| Crystal | Symmetry | Method | Result |
|---|---|---|---|
| lanthanum indium germanide (La2In5Ge) | Pbam | r²SCAN | volume of the conventional unit cell 419.8 Å³; number of atoms in the cell 16 |
| ordered NaTa0.5Nb0.5O3 | Imm2 | HSE06 | volume of the conventional unit cell 245.4 Å³; number of atoms in the cell 20; volume per atom 12.27 Å³ |
| ordered AlP0.6As0.2Sb0.2 | R3m | r²SCAN | volume of the conventional unit cell (hexagonal axes, 30 atoms) 678.9 Å³ |
| zirconium digermanide | Cmcm | LDA | volume of the conventional unit cell (12 atoms) 211.1 Å³ |
| AlInAsN | Pmm2 | PBE+D3 | volume of the conventional unit cell 74.33 Å³; number of formula units Z 1 |
| LiBeSO4F | Cc | HSE06 | volume of the conventional unit cell 380.2 Å³; number of atoms in the cell 32 |
| lutetium tantalate | P21/c | r²SCAN | volume of the conventional unit cell (24 atoms) 290.4 Å³ |
| Hf2Ir6B | Fm-3m | HSE06 | volume of the conventional unit cell 516.1 Å³; number of formula units Z 4 |
| BiIrO4 | P21/c | r²SCAN | volume of the conventional unit cell (24 atoms) 303.1 Å³; volume per atom 12.63 Å³ |
| FeSr2TeO6 | Fm-3m | PBEsol | volume of the conventional unit cell (40 atoms) 511.4 Å³ |
| intermetallic PtAu2Sn8 | C2/m | r²SCAN | volume of the conventional unit cell (22 atoms) 554.4 Å³ |
| CaCoN | P42/mmc | r²SCAN | volume of the conventional unit cell 89.22 Å³; number of formula units Z 2 |
| BeGeAs2 | R3m | LDA | volume of the conventional unit cell (hexagonal axes) 230.1 Å³; number of formula units Z 3 |
| Sr2TeCl2 | P-3m1 | r2SCAN+D3(BJ) | volume of the conventional unit cell 158.2 Å³; number of formula units Z 1 |
| niobium arsenide (Nb5As6) | P63/mcm | r²SCAN | volume of the conventional unit cell (22 atoms) 415.1 Å³ |
| Al5GaP6 | P31m | GFN1-xTB (tight binding) | volume of the conventional unit cell 259.1 Å³; number of atoms in the cell 12 |
| Mo2LaSi2N | I4/mmm | LDA | volume of the conventional unit cell (Z = 2) 195.0 Å³; volume per atom 16.25 Å³ |
| rock-salt scandium nitride | Fm-3m | PBEsol | volume of the conventional unit cell 89.40 Å³; number of atoms in the cell 8; volume per atom 11.18 Å³ |
| V5Fe6Sn | Immm | r²SCAN | volume of the conventional unit cell 316.3 Å³; number of formula units Z 2 |
| sodium indium titanium oxide (NaInTi2O6) | Pmc21 | r²SCAN | volume of the conventional unit cell (Z = 2) 214.2 Å³ |
| potassium holmium vanadium selenide (K3HoV2Se8) | P21 | PBE | volume of the conventional unit cell 852.9 Å³; number of formula units Z 2 |
| Ta5B2C4 | Immm | r²SCAN | volume of the conventional unit cell 229.7 Å³; number of atoms in the cell 22 |
| intermetallic Fe8RuNi | P3m1 | PET-OMat-S (machine-learned potential) | volume of the conventional unit cell (Z = 1) 107.9 Å³ |
| barium neodymium manganese oxide (BaNdMn2O5) | P4/mmm | r²SCAN | volume of the conventional unit cell (Z = 1) 121.2 Å³ |
| Ge3P5 | C2/m | HSE06 | volume of the conventional unit cell (Z = 4) 857.3 Å³ |
| rhodium palladium indium carbide (Rh4Pd2In2C) | P4/mmm | r²SCAN | volume of the conventional unit cell 131.1 Å³; number of formula units Z 1; volume per atom 14.57 Å³ |
| SnHf4C2Se | P-6m2 | MS1 | volume of the conventional unit cell 131.1 Å³; number of formula units Z 1 |
| Ge2BiSb3Te8 | Pm | r2SCAN+rVV10 | volume of the conventional unit cell (Z = 1) 442.9 Å³ |
| CGeSi4 | Imm2 | PBEsol | volume of the conventional unit cell 199.8 Å³; number of atoms in the cell 12 |
| Zr6Ir7Ga16 | Fm-3m | r²SCAN | volume of the conventional unit cell 1878 Å³; number of atoms in the cell 116 |
| bismuth gold oxide (BiAuO2) | R-3m | r2SCAN+rVV10 | volume of the conventional unit cell (hexagonal axes, Z = 3) 218.2 Å³; volume per atom 18.18 Å³ |
| beryllium nickel fluoride (BeNiF6) | P-1 | r2SCAN+rVV10 | volume of the conventional unit cell 165.6 Å³; number of atoms in the cell 16 |